First-principles data

Calculations on the neutral rhodium vacancy in Ti2Rh (I4/mmm, #139) (Rh-rich growth conditions) with r2SCAN yield a defect formation enthalpy ΔHf of 2.86 eV.

With r2SCAN, we obtain for the neutral silicon vacancy in tetragonal diplatinum silicide (Si-rich growth conditions) a defect formation enthalpy ΔHf of 2.26 eV.

Calculations on the neutral indium vacancy in chalcopyrite silver indium ditelluride (In-rich growth conditions) with r2SCAN+rVV10 yield a defect formation enthalpy ΔHf of 2.75 eV.

Calculations on neutral hydrogen at an interstitial site in Cd4HgTe5 (Cm, #8) (relative to the pure elements, supercell of 30 atoms) with PET-OMat-S (machine-learned potential) yield a defect formation enthalpy ΔHf of 0.97 eV.

With PBEsol, we obtain for the neutral scandium vacancy (next to 1 Co, 4 Pd, 6 Sc and 3 Zn) in Sc4CoPd2Zn (R-3m, #166) (relative to the pure elements, supercell of 32 atoms) a defect formation enthalpy ΔHf of 2.17 eV.

Calculations on the neutral magnesium vacancy (site 1 of 3) in CaMg5Se6 (C2/m, #12) (relative to the pure elements, supercell of 36 atoms) with r2SCAN+SOC (remark: doubtful: it includes the strain energy of another functional's geometry) yield a defect formation enthalpy ΔHf of 4.92 eV.

With PBEsol, we obtain for the neutral gallium self-interstitial in InGa7P2As6 (Cmm2, #35) (relative to the pure elements, supercell of 32 atoms) a defect formation enthalpy ΔHf of 2.66 eV.

With r2SCAN, we obtain for the neutral barium vacancy in Ba2Hf7O16 (R-3, #148) (Ba-rich growth conditions) a defect formation enthalpy ΔHf of 8.53 eV.

Calculations on a neutral Sb-on-Hf antisite (15-fold site) in Hf10PtSb5 (C2) (32-atom cell, from the pure elements) with PBEsol yield a defect formation enthalpy ΔHf of 1.55 eV.

With r2SCAN, we obtain for the neutral phosphorus vacancy in BaNi2P4 (I4/mmm, #139) (P-rich growth conditions) a defect formation enthalpy ΔHf of 1.94 eV.

Calculations on neutral phosphorus on the aluminum site (site 5 of 6) in GaAl6PAs6 (R3m, #160) (relative to the pure elements, supercell of 42 atoms) with LDA (remark: doubtful: it includes the strain energy of another functional's geometry) yield a defect formation enthalpy ΔHf of 2.66 eV.

Calculations on the neutral sulfur self-interstitial in CdZnS2 (P-4m2, #115) (relative to the pure elements, supercell of 32 atoms) with r2SCAN yield a defect formation enthalpy ΔHf of 1.72 eV.

Calculations on a neutral O vacancy (next to 1 Ta and 2 V) in VTaO4 (P2/c) (24-atom cell, from the pure elements) with r2SCAN yield a defect formation enthalpy ΔHf of 6.38 eV.

Calculations on neutral copper on the selenium site in CuMn2InSe4 (I-42m, #121) (relative to the pure elements, supercell of 32 atoms) with PBEsol yield a defect formation enthalpy ΔHf of 3.05 eV.

With r2SCAN, we obtain for the neutral silver vacancy in Ag2GeS3 (Cmc2_1, #36) (Ag-rich growth conditions) a defect formation enthalpy ΔHf of 0.85 eV.

With r2SCAN, we obtain for the neutral nitrogen vacancy (site 6 of 6) in ScAl2N3 (P3m1, #156) (relative to the pure elements, supercell of 48 atoms) a defect formation enthalpy ΔHf of 6.12 eV.

With r2SCAN, we obtain for the neutral oxygen vacancy in Ca3MoO6 (R-3, #148) (at (0.03, 0.19, 0.4), Wyckoff 18f, μ_O at the O-rich limit) a defect formation enthalpy ΔHf of 5.18 eV.

With PBEsol, we obtain for the neutral thallium vacancy in Tl2Cu2HfSe4 (C2/m, #12) (relative to the pure elements, supercell of 27 atoms) a defect formation enthalpy ΔHf of 0.46 eV.

With HSE06, we obtain for a neutral S vacancy in Mg2CdZn2S5 (I-4m2) (S-rich) a defect formation enthalpy ΔHf of 3.33 eV.

With AM05, we obtain for neutral selenium on the bismuth site (site 1 of 2) in Pb7Bi4Se13 (P-1, #2) (relative to the pure elements, supercell of 48 atoms) (remark: doubtful: it includes the strain energy of another functional's geometry) a defect formation enthalpy ΔHf of 1.91 eV.

Calculations on the neutral nitrogen vacancy in Mg4Ti15ReN20 (P4/m, #83) (N-rich growth conditions) with r2SCAN yield a defect formation enthalpy ΔHf of 0.45 eV.

Calculations on neutral niobium on the arsenic site in TiNb2As (P1, #1) (relative to the pure elements, supercell of 32 atoms) with optB88-vdW (remark: doubtful: it includes the strain energy of another functional's geometry) yield a defect formation enthalpy ΔHf of 3.22 eV.

With HSE06, we obtain for a neutral H vacancy (1-fold site) in BaMg2FeH8 (P-3m1) (36-atom cell, from the pure elements) a defect formation enthalpy ΔHf of 1.39 eV.

With mBEEF, we obtain for the neutral cesium vacancy (11-fold site) in Cs4BeP2 (R-3m, #166) (relative to the pure elements, supercell of 28 atoms) a defect formation enthalpy ΔHf of 1.54 eV.

With r2SCAN, we obtain for the neutral antimony vacancy in SrAu4Sb (F-43m, #216) (relative to the pure elements, supercell of 24 atoms) a defect formation enthalpy ΔHf of 0.00 eV.

With HSE06, we obtain for the neutral indium vacancy (site 2 of 4) in In4AlN5 (Cm, #8) (relative to the pure elements, supercell of 30 atoms) (remark: doubtful: it includes the strain energy of another functional's geometry) a defect formation enthalpy ΔHf of 6.47 eV.

Calculations on the neutral aluminum vacancy in Ta2Ir2AlSb (Fdd2, #43) (relative to the pure elements, supercell of 24 atoms) with HSE06 (remark: doubtful: it includes the strain energy of another functional's geometry) yield a defect formation enthalpy ΔHf of 5.80 eV.

Calculations on the neutral selenium vacancy in Zn5Se4S (R3m, #160) (under Se-rich growth conditions, 3a site at x = 0, y = 0, z = 0.15) with r2SCAN yield a defect formation enthalpy ΔHf of 3.84 eV.

With r2SCAN+SOC, we obtain for the neutral yttrium vacancy (next to 1 Au and 1 O) in Y4AuGaO (P2_1/m, #11) (relative to the pure elements, supercell of 28 atoms) (remark: doubtful: it includes the strain energy of another functional's geometry) a defect formation enthalpy ΔHf of 2.97 eV.

Calculations on a neutral Ag vacancy (site 2 of 2) in CaAg2TeSe4 (Imma) (32-atom cell, from the pure elements) with r2SCAN yield a defect formation enthalpy ΔHf of 0.37 eV.

With TM, we obtain for neutral aluminum on the rhodium site (site 1 of 2) in Ti6Rh7Al16 (Fm-3m, #225) (relative to the pure elements, supercell of 29 atoms) a defect formation enthalpy ΔHf of 2.80 eV.

With HSE06, we obtain for the neutral silver vacancy in Ag4Br3I (I-42m, #121) (relative to the pure elements, supercell of 32 atoms) (remark: doubtful: it includes the strain energy of another functional's geometry) a defect formation enthalpy ΔHf of 1.63 eV.